Computed values

Within r2SCAN, ferroelectric sodium nitrite is found to have a conventional cell volume (Z = 2) of 103.7 Å³.
Mo₂S₃Se [Imm2, no. 44] was studied in r2SCAN, where its conventional cell volume equals 457.8 Å³, its number of formula units Z equals 4 and its volume per atom equals 19.07 Å³.